DFT results

When Ti6AlC4 (Cmcm) is calculated with r2SCAN, the unit cell volume is 531.5 Å³ and the number of atoms in the cell is 44.